Calculated properties

1. CaAu₁₀Sn (Pmmm, No. 47): r2SCAN meta-GGA ρλ along the worst axis 20.4 ×10⁻¹⁶ Ω m²